## Br4ILiU (space group C2/m)
r2SCAN+U results
absolute local spin moment on U including SOC: 1.82 μB

## SrPo (space group Fm-3m)
r2SCAN with spin–orbit coupling results
relaxation-time-normalized electrical conductivity of the undoped crystal at 600 K: 6e-05 ×10¹⁸ per Ω m s
relaxation-time-normalized electrical conductivity of the undoped crystal at 900 K: 0.0052 ×10¹⁸ per Ω m s

## MgCd3O4 (space group P-43m), +1.5% uniaxial strain along [110]
MACE-MPA-0+D3(BJ) (machine-learned potential) results
lowest q = 0 optical phonon frequency ν_opt (minus sign if imaginary): 71.30 cm⁻¹

## single-layer InSe supported on Pb(110)
r2SCAN+rVV10 with HSE06 band edges results
remark: this method failed a lab check: a barrier's change between two contacts, against spectra
barrier height ΦBn: 0.122 eV
barrier height ΦBp: 2.29 eV

## B2BaSe4 (space group Cccm), V_Ba
r2SCAN+rVV10 with HSE06 band edges results
unpaired-electron count n_unp at a net charge of 0: 0.00
unpaired-electron count n_unp at a net charge of -1: 1
unpaired-electron count n_unp at a net charge of -2: 0.00

## Hf4S (space group P2/c)
DFT-r2SCAN results
average Bader volume of Hf: 21.5 Å3
average Bader volume of S: 19.9 Å3

## EuGe2Ni2 (space group I4/mmm)
DFT-r2SCAN results
imaginary part of the interband dielectric function at 3 eV: 11
imaginary part of the interband dielectric function at 5 eV: 8.1

## cadmium thiogallate (CdGa2S4), (101) face
DFT-r2SCAN results
remark: may be polar
surface formation energy: 0.55 J/m2

## Li2TaNbO6 (space group R3)
DFT-r2SCAN results
elastic stiffness C15: 0.7 GPa

## Cl3ITc (space group Cc)
r2SCAN+rVV10 results
⟨q_Bader⟩(Tc): 1.49 e
⟨q_Bader⟩(I): -0.10 e
⟨q_Bader⟩(Cl): -0.46 e

## amorphous Se0.84Ga0.16
r2SCAN+rVV10 results
remark: a learned potential made the glass; this method failed its lab check; its conductivities tend to be low
kAF (T = 100 K): 0.134 W/m·K
kAF (T = 150 K): 0.142 W/m·K
kAF (T = 200 K): 0.145 W/m·K
kAF (T = 250 K): 0.147 W/m·K
kAF (T = 400 K): 0.149 W/m·K
kAF (T = 500 K): 0.149 W/m·K

## Au3CuPd4 (space group I4/mmm)
DFT-r2SCAN results
modulus of the copper nuclear quadrupole coupling e²Qq/h: 2.05 MHz
highest Cu NQR frequency: 1.03 MHz

## Ga2HfMgO6 (space group R3), uniaxially strained by -1.2% along [11-20]
r2SCANh+SOC results
calculated energy gap: 5.28 eV

## HfMg2Pd3 (space group Cmmm)
DFT-r2SCAN results
imaginary part of the interband dielectric function at 3 eV: 8.9
imaginary part of the interband dielectric function at 5 eV: 6.9

## BCuSSe (space group Cc), electrons as charge carriers
HSE06 with spin–orbit coupling results
maximum PF/τ at room temperature: 7.9 ×10¹⁰ W/(m K² s)
maximum PF/τ at 600 K: 25 ×10¹⁰ W/(m K² s)
maximum PF/τ at 900 K: 45 ×10¹⁰ W/(m K² s)

## cubic Cu(100) deposited on orthorhombic InVO4(011)
r2SCAN+rVV10 results
shortest film–substrate distance: 1.92 Å
interface dipole: -0.790 eV